First-principles data

According to HSE06, Ca3Al3N5 in P-1 has a theoretical least direct gap of 3.95 eV and a theoretical band gap with spin-orbit coupling of 3.81 eV.
According to r²SCAN, ordered Zr₃In₀.₇₅Al₀.₂₅ in P4/mmm has a mean Bader basin volume (Zr) of 20.1 Å³, a mean Bader basin volume (In) of 28.5 Å³ and a mean Bader basin volume (Al) of 24.6 Å³.
At the r2SCAN+rVV10 level, C₁₃H₁₉NO₇ in P2₁ shows an electron density of states mass of 9.9 m_e, an effective density of conduction states at 300 K of 7.8e+20 per cm³, a distance to the next conduction band of 0.09 eV, a hole mass of 7.5 m_e, a hole density of states mass of 7.7 m_e and an effective density of valence states at 300 K of 5.4e+20 per cm³.
At the r²SCAN level, GaAlS3 in Cc shows a mean longitudinal polar phonon of 38 meV.
According to r2SCAN+SOC, the point defect Hf_Cr (14-fold site) in δ-chromium (site fraction 1/32) (remark: doubtful: it includes the strain energy of another functional's geometry) has a substitution energy of 1.4 eV.
At the r²SCAN level, Zn₁₂Ca in I4/mmm shows a field gradient Vzz (Ca) of 0.33 ×10²¹ V/m², a field gradient's asymmetry (Ca) of 0.00, a quadrupole coupling size (Ca) of 0.328 MHz and a highest NQR line (Ca) of 0.070 MHz.
At the LDA (VWN) level, GaWP in C2 shows a density of states within about 0.2 eV of the Fermi level of 0.291 states/eV per atom.
At the r²SCAN level, PdCaTe in P6₃/mmc shows a field gradient Vzz (Ca) of 0.24 ×10²¹ V/m², a field gradient's asymmetry (Ca) of 0.00, a quadrupole coupling size (Ca) of 0.234 MHz, a highest NQR line (Ca) of 0.050 MHz, a field gradient Vzz (Pd) of 12.2 ×10²¹ V/m² and a field gradient's asymmetry (Pd) of 0.00.
At the r²SCAN level, ordered Hf₀.₇₅Zr₀.₂₅O₂(0 0 1) surface in I4̄2m (terminated by 2 O over HfZr, from the bulk band edges) shows a surface electron affinity of 3.2 eV.
At the r2SCAN+U level, CaYCr2O8 in F222 shows a field gradient Vzz (Ca) of -0.27 ×10²¹ V/m², a field gradient's asymmetry (Ca) of 0.36, a quadrupole coupling size (Ca) of 0.271 MHz, a highest NQR line (Ca) of 0.057 MHz, a field gradient Vzz (Y) of 6.80 ×10²¹ V/m² and a field gradient's asymmetry (Y) of 0.08.
According to r²SCAN, PtIrRh₄Ni₂ in P4/mmm has a colour CIELAB (L*) of 90, a colour CIELAB (a*) of -1, a colour CIELAB (b*) of 3 and a colour CIELAB (C*) of 3.
According to r²SCAN, a V_O-V_La pair in A-lanthanum oxide (remark: v_La–v_O(-5) may not be converged) has a binding energy (positive if they attract) (v_La(-3) + v_O(-2) → v_La–v_O(-5)) of -0.53 eV.